Computed values

At the r2SCAN meta-GGA level, Li2TiSe3 in C2/m shows a VB1–VB2 splitting of 0.00 eV.

At the r2SCAN meta-GGA level, triclinic Cs2NaIF6 in P-1 shows a VB1–VB2 splitting of 0.00 eV.

At the r2SCAN meta-GGA level, rhombohedral B6P in R-3m shows a VB1–VB2 splitting of 0.00 eV.

At the r2SCAN+rVV10 level, triclinic C18H18N2O in P-1 shows a VB1–VB2 splitting of 0.19 eV.

At the r2SCAN meta-GGA level, MgZr4O9 in C2/m shows a VB1–VB2 splitting of 0.13 eV.

According to r2SCAN+rVV10, triclinic C13H14O2S2 in P-1 has a VB1–VB2 splitting of 0.01 eV.

At the r2SCAN meta-GGA level, Ca2(Se2O5)(SeO3) in P-1 shows a VB1–VB2 splitting of 0.01 eV.

At the r2SCAN meta-GGA level, stannite-type Cu2MgSnSe4 shows a VB1–VB2 splitting of 0.00 eV.

According to r2SCAN meta-GGA, trigonal CsRh(SO4)2 in P-3 has a VB1–VB2 splitting of 0.28 eV.

According to r2SCAN+rVV10, triclinic C8H12CdCl2N6O6 in P-1 has a VB1–VB2 splitting of 0.00 eV.

At the r2SCAN+rVV10 level, tetragonal BaSr3Sb2O in I4mm shows a VB1–VB2 splitting of 0.00 eV.

At the r2SCAN meta-GGA level, orthorhombic K2HfTiO5 in Cmc2_1 shows a VB1–VB2 splitting of 0.00 eV.

According to r2SCAN+rVV10, monoclinic Tl2ErYSe4 in P2/m has a VB1–VB2 splitting of 1.01 eV.

At the r2SCAN meta-GGA level, NASICON-type Na4Hf2Ge3O12 shows a VB1–VB2 splitting of 0.01 eV.

According to r2SCAN+rVV10, monoclinic Tl3ErBi2S6 in C2/m has a VB1–VB2 splitting of 0.66 eV.

According to r2SCAN meta-GGA, NaGaGe2O6 pyroxene has a VB1–VB2 splitting of 0.01 eV.

According to r2SCAN meta-GGA, Cs2SO4 in Pnma has a VB1–VB2 splitting of 0.00 eV.

According to r2SCAN meta-GGA, monoclinic Ba2BiGa11O20 in Cm has a VB1–VB2 splitting of 0.00 eV.

At the r2SCAN meta-GGA level, monoclinic Ba2CaMoO6 in C2/m shows a VB1–VB2 splitting of 0.00 eV.

According to r2SCAN meta-GGA, orthorhombic La3InO6 in Cmc2_1 has a VB1–VB2 splitting of 0.00 eV.

According to r2SCAN meta-GGA, Hf2N2Se in P63/mmc has a VB1–VB2 splitting of 0.14 eV.